First-principles data

formula	space group	theory	Reuss bulk modulus at 300 K from a machine-learning interatomic potential [GPa]
CsAgSe	Cmcm	a learned potential, Reuss's bound at 300 K, on a structure that the potential relaxed and DFT didn't	15.1
monoclinic ZrNbO₃N	P2₁	a learned potential, Reuss's bound at 300 K, on a structure that the potential relaxed and DFT didn't	216.9